{"compound": "cubic CaO(100)/orthorhombic Rb₂PtS₂(001) interface", "method": "r²SCAN+rVV10", "work of separation [J/m²]": 0.333, "shortest distance across [Å]": 2.75, "interface dipole [eV]": 1.26}
{"compound": "monoclinic C₄S₆", "space_group": "P2₁/c", "method": "LDA", "hole mass (harmonic mean over directions) [m_e]": 2.053}
{"compound": "monoclinic CdSiAsP", "space_group": "Cc", "system": "calculated at 300 K", "method": "r²SCAN", "frequency below which heat is carried (50%) [cm-1]": 32, "frequency below which heat is carried (90%) [cm-1]": 77}
{"compound": "tetragonal La₃Co₂B₂N₃", "space_group": "I4/mmm", "method": "r²SCAN", "states at the Fermi level per eV per atom of its element (La 5d)": 0.21, "states at the Fermi level per eV per atom of its element (La 4f)": 0.028, "states at the Fermi level per eV per atom of its element (Co 3d)": 0.42, "states at the Fermi level per eV per atom of its element (B 2p)": 0.22, "states at the Fermi level per eV per atom of its element (N 2p)": 0.051}